Calculated properties

crystal, symmetry, functional, result
Al7C, "P3, No. 143", DFT-r2SCAN, volume of the unit cell (Z = 9) 1084 Å³; volume per atom 15.05 Å³
TlNa4Se, "Cmcm, No. 63", DFT-PBE, volume of the unit cell (Z = 4) 677.5 Å³
Ni2KSe2, "I4/mmm, No. 139", mBEEF, volume of the unit cell 202.1 Å³; number of formula units Z 2; volume per atom 20.21 Å³
Cu3YGd12O24, "P-1, No. 2", DFT-HSE06, volume of the unit cell 552.4 Å³; number of atoms in the cell 40